First-principles data

Q: What does r2SCAN+rVV10 give for HgIBr₃ [C2/m]?
A: The Hg 5d PDOS at E_F (states/eV/Hg atom) is 0.00, the I 5p PDOS at E_F (states/eV/I atom) is 0.30 and the Br 4p PDOS at E_F (states/eV/Br atom) is 0.066.

Q: What does DFT (r2SCAN) give for CuSbSe [Pnma]?
A: The Cu 3d PDOS at E_F (states/eV/Cu atom) is 0.015, the Sb 5s PDOS at E_F (states/eV/Sb atom) is 0.001, the Sb 5p PDOS at E_F (states/eV/Sb atom) is 0.020 and the Se 4p PDOS at E_F (states/eV/Se atom) is 0.024.

Q: What does DFT (r2SCAN) give for Y₂RuGe₂ [C2/m]?
A: The Y 4d PDOS at E_F (states/eV/Y atom) is 0.65, the Ru 4d PDOS at E_F (states/eV/Ru atom) is 0.60, the Ge 4s PDOS at E_F (states/eV/Ge atom) is 0.016 and the Ge 4p PDOS at E_F (states/eV/Ge atom) is 0.20.

Q: What does DFT (r2SCAN) give for La₂B₃C₂ [P2/m]?
A: The La 5d PDOS at E_F (states/eV/La atom) is 0.63, the La 4f PDOS at E_F (states/eV/La atom) is 0.085, the B 2p PDOS at E_F (states/eV/B atom) is 0.22 and the C 2p PDOS at E_F (states/eV/C atom) is 0.16.

Task: estimate the DFT (r2SCAN) result for TaMnFeIr [F4̄3m].
Answer: Ta 5d PDOS at E_F (states/eV/Ta atom) 0.29, Mn 3d PDOS at E_F (states/eV/Mn atom) 0.12, Fe 3d PDOS at E_F (states/eV/Fe atom) 0.27 and Ir 5d PDOS at E_F (states/eV/Ir atom) 0.16

Q: What does DFT (r2SCAN) give for Cu₁₅Al₄Ge [P4/mmm]?
A: The Cu 3d PDOS at E_F (states/eV/Cu atom) is 0.084, the Al 3p PDOS at E_F (states/eV/Al atom) is 0.48, the Ge 4s PDOS at E_F (states/eV/Ge atom) is 0.062 and the Ge 4p PDOS at E_F (states/eV/Ge atom) is 0.47.

Q: What does DFT (r2SCAN) give for ZrCoZn2 [Cmcm]?
A: The Zr 4d PDOS at E_F (states/eV/Zr atom) is 1.20, the Co 3d PDOS at E_F (states/eV/Co atom) is 0.84 and the Zn 3d PDOS at E_F (states/eV/Zn atom) is 0.020.

Task: estimate the DFT (r2SCAN) result for Ta₃MnGa₂C₂ [P3m1].
Answer: Ta 5d PDOS at E_F (states/eV/Ta atom) 0.54, Mn 3d PDOS at E_F (states/eV/Mn atom) 0.60, Ga 4s PDOS at E_F (states/eV/Ga atom) 0.009, Ga 4p PDOS at E_F (states/eV/Ga atom) 0.14 and C 2p PDOS at E_F (states/eV/C atom) 0.069

Task: estimate the DFT (r2SCAN) result for CaLa₃Ag₂ [Pmc2₁].
Answer: Ca 3d PDOS at E_F (states/eV/Ca atom) 0.73, La 5d PDOS at E_F (states/eV/La atom) 1.35, La 4f PDOS at E_F (states/eV/La atom) 0.15 and Ag 4d PDOS at E_F (states/eV/Ag atom) 0.059

Q: What does DFT (r2SCAN) give for Sc2Hf3TiN6 [C2/m]?
A: The Sc 3d PDOS at E_F (states/eV/Sc atom) is 0.30, the Hf 5d PDOS at E_F (states/eV/Hf atom) is 0.32, the Ti 3d PDOS at E_F (states/eV/Ti atom) is 1.15 and the N 2p PDOS at E_F (states/eV/N atom) is 0.073.

Task: estimate the DFT (r2SCAN) result for Ca₂CuIrN₂ [Pmmm].
Answer: Ca 3d PDOS at E_F (states/eV/Ca atom) 0.069, Cu 3d PDOS at E_F (states/eV/Cu atom) 0.21, Ir 5d PDOS at E_F (states/eV/Ir atom) 0.40 and N 2p PDOS at E_F (states/eV/N atom) 0.25

Q: What does DFT (r2SCAN) give for TmCo4B4 [P42/nmc]?
A: The Tm 5d PDOS at E_F (states/eV/Tm atom) is 0.26, the Co 3d PDOS at E_F (states/eV/Co atom) is 0.51 and the B 2p PDOS at E_F (states/eV/B atom) is 0.15.